When Mg2RhGe (P63/mmc) is calculated with r2SCAN, the shear modulus is 57 GPa and the Young's modulus is 143 GPa.